1. calcium carbonate-IIIb, conduction-band electrons: HSE06+SOC highest power factor over relaxation time (300 K) 10 ×10¹⁰ W/(m K² s), highest power factor over relaxation time (600 K) 16 ×10¹⁰ W/(m K² s), highest power factor over relaxation time (900 K) 18 ×10¹⁰ W/(m K² s)
2. monoclinic Ac2NiMnO6 (actinium nickel manganese oxide) (space group C2/m): r2SCAN+U shifted to the HSE06 gap calculated onset above band gap 0.93 eV, onset of direct absorption at 10 per μm 3.36 eV, direct absorption at 589 nm 0.00 per μm, efficiency of an ideal solar cell 0.5 μm thick by direct absorption 1.5 %
3. tetragonal strontium titanium trioxide, applied [110]–[001] shear of +3.6%: PET-MAD-S 1.6 (machine-learned potential) lowest optical phonon at the zone centre (negative if imaginary) -103.4 cm⁻¹
4. tetragonal WSi (tungsten silicide) (space group P4/nmm), As_Si center, 1 of 16 replaced: LDA (remark: doubtful: it includes the strain energy of another functional's geometry) substitution energy 0.74 eV
5. monoclinic Ni-Ir compound NiIr3 (space group C2/m), recoil-free γ-ray resonance absorption by iridium-193: r²SCAN mean isomer shift against Ir metal 0.36 mm/s
6. cubic Y2Rh6SiB (space group Fm-3m): r²SCAN electrons per atom (filled shells, B 2p) 2.3, band centre from the Fermi level (filled shells, B 2p) -4.63 eV
7. Hg2Zn3Se4Te (space group R3m), -1% biaxial strain in the (0001) plane: r²SCAN strain normal to the (0001) plane 0.734 %
8. amorphous As20Ge15Se45Te20: r2SCAN+rVV10 (remark: a learned potential made the glass) electronic dielectric constant 8.65, static dielectric constant 13.0